First-principles data

crystal & symmetry & functional & hull distance [meV per atom] & cohesive energy Ec [eV/atom] & DOS at EF [per eV per atom] & bare linear specific-heat coefficient γb [mJ/(mol K²)] & density [g/cc] & DFT+SOC formation energy [eV/atom] \\
\hline
Sr5Al5Sb & P-6m2 & r2SCAN & 18 & 3.18 & 0.09 & 2.3 & 3.64 & -0.498 \\